Calculated properties

PbSi4C5 (space group R3m, No. 160) by PET-OMat-S+D3(BJ) (machine-learned potential) → unit cell volume (hexagonal axes, 30 atoms) 349.4 Å³, volume per atom 11.65 Å³
MgHgSeTe (space group P3m1, No. 156) by SevenNet-0 (machine-learned potential) → unit-cell volume 129.4 Å³, number of atoms in the cell 4